Calculated properties

Calculations on KAmPo₂ (space group R3̄m) with r2SCAN+rVV10 yield a DOS at EF of 0.82 per eV per atom.
With r2SCAN, we obtain for FeRh₅Ga₆ (space group Immm) a DOS at EF of 0.21 per eV per atom.
With r2SCAN, we obtain for HfFeAs (space group P4/nmm) a DOS at EF of 0.31 per eV per atom.
With r2SCAN, we obtain for Sc₃OsO (space group Cmcm) a DOS at EF of 0.69 per eV per atom.